Task: estimate the r2SCAN+SOC result for Hf3Ga2 (#127) ((001) in-plane biaxial strain of +1%).
Answer: density of states within about 0.2 eV of the Fermi energy 0.997 states/eV per atom, strain-induced change in total energy 1.604 meV per atom and avg. in-plane stress (+ = tension) 1.010 GPa

Task: estimate the r2SCAN meta-GGA result for CaNpZrO6 (#163).
Answer: enthalpy of formation -3.33 eV atom⁻¹

Q: What does HSE06 hybrid DFT give for the (010) facet of Ca6AgGa5 (#65) (film 15.3 angstroms in thickness) (remark: doubtful: it includes the strain energy of another functional's geometry)?
A: The surface energy σ is 0.69 J m-2.

Task: estimate the r2SCAN meta-GGA result for TaRuCoGa (P-43m).
Answer: density of states within about 0.4 eV of the Fermi energy 0.257 states/eV per atom, electron spin polarization in an energy window around E_F 89.11 % and maximum site-projected spin moment 1.188 Bohr magnetons

Q: What does r2SCAN+rVV10 shifted to the HSE06 gap give for Ra4Te3Se (#65)?
A: The refractive index for 589 nm light polarised parallel to the a-axis is 2.44, the index of refraction along b at a wavelength of 589 nm is 2.43 and the refractive index n_c at 589 nm is 2.43.

Task: estimate the r2SCAN meta-GGA result for the CoV/a-ZrO2 interface (remark: a learned potential made the glass).
Answer: work function Φ of the detached electrode 4.037 eV and unrelaxed work of adhesion 2.987 J m-2

Q: What does r2SCAN meta-GGA give for Lu5Sn3 (#193)?
A: The enthalpy of formation is -0.74 eV atom⁻¹.

Task: estimate the r2SCAN meta-GGA result for MgZn4Te5 (I-4).
Answer: magnetic moment 0.00 μB/atom

Q: What does PBEsol + SOC give for Sc2Ni2Sn (P4/mbm)?
A: The superconducting gap Δ is 0.045 meV, the London length λ_L is 55 nm, the coherence length is 1300 nm, the phonon-enhanced Sommerfeld coefficient is 12 mJ/(K² mol of formula units), the spin-summed density of states at the Fermi energy is 0.73 per eV per atom and the plasma energy ħω_p is 4.3 eV.

Task: estimate the r2SCAN meta-GGA result for CaAg3 (#166).
Answer: R at λ = 450 nm 74 %, R at λ = 550 nm 83 %, R at λ = 633 nm 86 % and R at λ = 650 nm 86 %

Task: estimate the r2SCAN meta-GGA result for Ba3Zr2O6 (#139).
Answer: mean atomic volume 17.5 Å³/atom

Task: estimate the r2SCAN+rVV10 shifted to the HSE06 gap result for C15H11NO2S (P-1).
Answer: refractive index n (λ → ∞) 1.84, electronic contribution to the dielectric constant 3.37, real refractive index (589 nm) 1.89, long-wavelength Δn 0.232, Δn(589 nm) 0.257 and ν_d 19

Task: estimate the r2SCAN+rVV10 result for Ni2Ge (P63/mmc) (-0.5% biaxial strain in the (11-20) plane).
Answer: density of states within about 0.2 eV of the Fermi energy 0.572 states/eV per atom, strain-induced change in total energy 0.446 meV per atom and avg. in-plane stress (+ = tension) -1.356 GPa

Task: estimate the r2SCAN meta-GGA result for PbMnPa2O8 (#65).
Answer: Néel temperature 153 K, magnetic ordering temperature in the mean-field approximation 385 K, Curie–Weiss temperature 233 K, total magnon bandwidth W_mag 120 meV and largest spin-wave velocity 27 km s⁻¹

Task: estimate the r2SCAN+rVV10 shifted to the HSE06 gap result for Cs2Ce2VSe6 (C2/m).
Answer: refractive index n (λ → ∞) 3.61, electronic contribution to the dielectric constant 13.0, real refractive index (589 nm) 2.79, long-wavelength Δn 1.620, Δn(589 nm) 0.205 and optical absorption edge at 1 μm⁻¹ (direct transitions only) 0.20 eV

Q: What does DD-r2SCANH with spin-orbit coupling give for MgWO4 (magnesium tungsten oxide) (#65)?
A: The calculated E_gap is 3.46 eV.
As measured, MgWO4 (wolframite, P2/c) has a band gap of 4.06 eV (direct, optical absorption).